Calculated properties

Task: estimate the r2SCAN with HSE06 band edges result for Ga on Si's site in Ru2HfSi in Fm-3m (in the growth that favours it most) (remark: Its formation energy is below zero at every Fermi level, so either the crystal takes up this defect in bulk, or a competing phase that would limit it isn't listed).
Answer: defect formation energy with E_F halfway between the VBM and CBM -1.07 eV

Task: estimate the r2SCAN with HSE06 band edges result for the point defect Cl_O in ferroelectric lithium tantalate in R3c (at the defect's most favorable μ limit) (remark: further charges may be stable).
Answer: defect formation energy with E_F halfway between the VBM and CBM 0.55 eV

Task: estimate the r2SCAN with HSE06 band edges result for the point defect V_In in double perovskite barium indium tantalate (at the defect's most favorable μ limit).
Answer: defect formation energy with E_F halfway between the VBM and CBM -0.60 eV

Task: estimate the r2SCAN with HSE06 band edges result for the point defect N_O in α-lanthanum metaborate (8f site at (0.11, 0.11, 0.72), most favorable growth conditions for the defect).
Answer: defect formation energy with E_F halfway between the VBM and CBM 1.41 eV